Simulation summary

With r²SCAN, we obtain for PdZn<sub>2</sub>O<sub>3</sub> in P-4m2 a bulk modulus B of 159 GPa.
Calculations on SnTe<sub>3</sub> in P4/nmm with HSE yield a bulk modulus B of 45 GPa.